[PBEsol+DMFT] SnTiSSe3 (Pm): Sommerfeld coefficient = 3.144 mJ/(mol K²)